Computed values

| Crystal | Symmetry | Theory | E above hull [meV per atom] | Energy of cohesion [eV per atom] | D_calc [g/cm³] | E_form (SOC) [eV per atom] |
|---|---|---|---|---|---|---|
| C₁₄H₁₂Cl₃N₅Os | C2/c | r2SCAN+rVV10 | 299 | 4.99 | 2.30 | -0.066 |